We ran r²SCAN on Hf3GaCN in P-3m1 and found that its unscreened Drude plasma energy is 3.24 eV, its unscreened plasma energy (minimum over polarisation directions) is 1.93 eV, its position of the lowest plasmon resonance is 17.99 eV, its absorptance averaged over the solar spectrum in the opaque limit is 44 %, its luminous transmittance T_lum for a 10 nm thin film is 22 % and its spectral width of the indefinite-permittivity range is 0.00 eV.

We ran r²SCAN on Bi2ScAlO6 in P21/c and found that its energy above the convex hull is 65 meV/atom, its cohesion energy is 5.30 eV atom⁻¹, its crystallographic density D_x is 8.16 g/cm³ and its ΔH_f (incl. SOC) is -2.279 eV atom⁻¹.

We ran HSE06 + spin-orbit coupling on p-type conduction in Cd2SnSiAs4 in I-4 and found that its thermopower at 300 K for a doping level of 1e+18 cm⁻³ is 438 μV K⁻¹, its thermopower at 300 K for a doping level of 1e+19 cm⁻³ is 256 μV K⁻¹, its thermopower at 300 K for a doping level of 1e+20 cm⁻³ is 121 μV K⁻¹ and its thermopower at 300 K for a doping level of 1e+21 cm⁻³ is 44 μV K⁻¹.

We ran r2SCAN+D3(BJ)-ATM on YScO4 in Cm (+1% biaxial strain in the (010) plane) and found that its calculated band gap is 4.1 eV.

When the (131) facet of Hf6C5N in C2/m (Hf6C5N termination above Hf6C5N) is calculated with r²SCAN, the E_surf is 1.8 J m-2.

When V5Ag in Cmmm is calculated with r²SCAN, the crystallographic density D_x is 7.236 g/cm³, the mean NN distance is 2.478 Å, the lattice parameter a is 4.466 Å, the unit-cell parameter b is 12.28 Å, the length of lattice vector c is 3.035 Å and the average Ag-site bond length (14 nearest neighbors) is 2.840 Å.

When the (011) facet of BaAu2GeS4 in C222_1 (AuS termination above 3 S, from the bulk band edges) is calculated with r²SCAN, the surface ionisation energy is 5.5 eV.

When VCu2 in I4/mmm is calculated with r²SCAN, the E_f is 0.1 eV atom⁻¹.

We ran r²SCAN on Cs3Bi7Se12 in Cm and found that its total magnetic moment per atom is 0.0 μB per atom.

We ran PBEsol+DMFT on a zinc-on-iron substitution (site 3 of 4) in Fe7Co5Pd2 in P4/mmm (with 14.3% zinc) and found that its long-time d-shell moment in the paramagnet (maximum over sites) is 2.567 μB and its largest instantaneous d-shell magnetic moment is 2.786 μB.

When InGa7O12 in P-1 is calculated with r²SCAN, the K_0 is 174 GPa.

We ran r2SCAN + spin-orbit coupling on electron transport in BaGeN2 in Cmce and found that its maximum power factor per unit relaxation time (PF/τ) for Seebeck magnitudes ≥ 100 μV/K at 300 K is 2.4 ×10¹⁰ W/(m K² s) and its maximum power factor per unit relaxation time (PF/τ) for Seebeck magnitudes ≥ 100 μV/K at 600 K is 12 ×10¹⁰ W/(m K² s).

We ran r²SCAN on AgTiTeO6 in C2/c and found that its band gap pressure coefficient is 5.2 meV/GPa, its calculated V(dE_g/dV) is -0.42 eV, its calculated volume deformation potential of the minimum direct band gap is -1.03 eV, its volume scaling exponent of the magnetic moment is 0.07 and its bulk modulus B is 80.6 GPa.

We ran HSE on jacutingaite (HgPt2Se3) and found that its calculated electronic band gap E_g with SOC included is 0.00 eV.

When an iodine-on-tellurium substitution in gallium(III) telluride in Cc (on the 4a site, fractional coordinates 0.13, 0.42, 0.36) is calculated with r2SCAN+rVV10 with HSE06 band edges, the zero-phonon line (ZPL) for hole capture at q = 0 is 1.08 eV, the relaxation energy for hole capture in charge state 0 is 0.39 eV, the mean energy of the phonons coupled to hole capture by a centre of charge 0 is 13 meV, the lower bound on the HR factor for hole capture at charge 0 is 29.4, the classical activation barrier to radiationless hole capture at a centre of charge 0 is 0.30 eV and the luminescence peak if a centre of charge 0 captures a hole radiatively is 0.68 eV.

We ran r2SCAN + spin-orbit coupling on p-type conduction in LaY2N3 in C2/m (remark: The undoped crystal's own electrons and holes change the coefficient by 10 μV/K or more up to 10¹⁸ per cm³ at 600 K and up to 10¹⁹ at 900 K, and the second set's often at heavier doping and lower temperature too. Those values, of which some even have their sign reversed, hang on the gap, and on giving electrons and holes the same relaxation time. r2SCAN usually makes a gap too narrow. HSE06 gives these bands a gap of 1.04 eV) and found that its largest ratio of power factor to scattering time at 300 K is 34 ×10¹⁰ W/(m K² s), its largest ratio of power factor to scattering time at 600 K is 90 ×10¹⁰ W/(m K² s) and its largest ratio of power factor to scattering time at 900 K is 120 ×10¹⁰ W/(m K² s).